Calculated properties

| crystal | symmetry | method | result |
|---|---|---|---|
| La₃IrIn | Cmmm, orthorhombic | r2SCAN | unit-cell volume (20 atoms) 614.6 Å³ |
| In₆N₂P₃As | P3m1, trigonal | PET-MAD-S 1.6 (machine-learned potential) | unit cell volume 268.9 Å³; number of atoms in the cell 12 |
| SrCaAl2O6 | P4/mmm | PBE | unit-cell volume 109.3 Å³; number of formula units Z 1 |
| In₃Ga₂AlSb₆ | Cm, monoclinic | r2SCAN | cell volume (24 atoms) 768.6 Å³ |